Calculated properties

| compound | symmetry | functional | remark | net magnetic moment [μB/formula unit] |
|---|---|---|---|---|
| SrPd<sub>2</sub>Sb<sub>2</sub> | P4/nmm, no. 129 | r2SCAN | - | 0.00 |
| Sr<sub>3</sub>VMnO<sub>8</sub> | R3m, no. 160 | SCAN | another spin order may be lower | 2.00 |
| magnesium manganite | Fddd, no. 70 | PBE | - | 0.00 |
| Cd<sub>3</sub>O<sub>2</sub>S | Cmc2<sub>1</sub>, no. 36 | HSE06 | - | 0.00 |
| Sc<sub>3</sub>GaN | Pm-3m, no. 221 | r2SCAN+rVV10 | - | 0.00 |
| scheelite-type gadolinium vanadate | - | r2SCAN | - | 0.00 |
| LaV<sub>2</sub>Cu<sub>2</sub> | I4/mmm, no. 139 | r2SCAN | - | 0.00 |
| TaVSn<sub>2</sub>Se<sub>8</sub> | P-1, no. 2 | optB86b-vdW | another spin order may be lower | 1.40 |